Computed values

We ran r²SCAN on LaTiNbIr2 (space group I-4m2) and found that its compression modulus is 152 GPa.